Calculated properties

formula  functional  remark  valence offset (film less substrate) [eV]  conduction offset (film less substrate) [eV]  measured
Pnma LaInO3(100)/Pm-3m ScF3(110) junction  r²SCAN+rVV10 with HSE06 band edges  -  3.29  -1.15  -
F-43m ZnSe(110)/R-3m RbTmO2(10-11) junction  r²SCAN+rVV10 with HSE06 band edges  4f levels left out  0.791  -1.98  -
C2/c Nb2O5(100)/P6_3/mmc Na3P(0001) junction  r²SCAN+rVV10 with HSE06 band edges  -  -3.89  -0.943  -
Fm-3m MgO(100) on P42/mnm MgF2(100)  r²SCAN+rVV10 with HSE06 band edges  -  4.53  1.59  -
R-3m CaCN2(11-20)/Fddd InOF(111) junction  r²SCAN+rVV10 with HSE06 band edges  -  2.81  4.52  -
Pm-3m BaZrO3(110)/Ia-3d Y3Al5O12(110) junction  r²SCAN+rVV10 with HSE06 band edges  -  0.450  -1.12  -
P4/nmm SrHBr(001)/R-3m KTbS2(10-14) junction  r²SCAN+rVV10 with HSE06 band edges  4f levels left out  -0.81  0.82  -
I4_1/a NbO2(100)/P6_3/mmc MoSe2(0001) junction  r²SCAN+rVV10 with HSE06 band edges  -  0.105  0.221  -
Fm-3m GeTe(100)/P6_3/mmc Al5C3N(0001) junction  r²SCAN+rVV10 with HSE06 band edges  -  1.03  -0.99  -
I-42d CuInS2(101) on I-42d ZnGeP2(101), fit 2  hybrid DFT (HSE06)  this method missed its lab check  -0.29  -0.97  -
I41/amd LuPO4(100) on P63mc InN(10-10)  r²SCAN+rVV10 with HSE06 band edges  -  -2.82  4.78  -
P4_12_12 SiO2(101)/Fd-3m Si(111) junction  r²SCAN+rVV10 with HSE06 band edges  -  -3.91  2.53  the interface of SiO2 with Si: valence band offset 4.7 eV (Si's edge is the higher), conduction band offset 3.15 eV (SiO2's edge is the higher, 298 K, internal photoemission)
I2_13 Hg3S2Cl2(100)/I4/mmm Ca4P2O(001) junction  r²SCAN+rVV10 with HSE06 band edges  -  -1.57  -0.526  -
R-3 ZnGeO3(0001)/P-3m1 CaZn2As2(0001) junction  r²SCAN+rVV10 with HSE06 band edges  -  -3.13  0.115  -
Pmc2_1 InGaN2(100) [wurtzite (11-20)]/P6_3mc InN(10-10) junction  r²SCAN+rVV10 with HSE06 band edges  -  0.234  1.14  -
Imma Zn2SnO4(100) [spinel (110)]/P-3m1 BaMg2P2(10-11) junction  r²SCAN+rVV10 with HSE06 band edges  -  -2.29  -1.23  -